Simulation summary

We ran DFT-r2SCAN on Ca3TeO6 (R-3) and found that its electron Frohlich coupling is 2.14, its electron polaron binding is 155 meV, its electron polaron mass is 0.92 m_e, its hole Frohlich coupling is 5.60 and its mean longitudinal polar phonon is 70 meV. When CaIn2P2 (P63/mmc) is calculated with DFT-r2SCAN, the electron Frohlich coupling is 0.393, the electron polaron binding is 15 meV, the electron polaron mass is 0.29 m_e, the hole Frohlich coupling is 0.401, the hole polaron binding is 16 meV and the hole polaron mass is 0.22 m_e.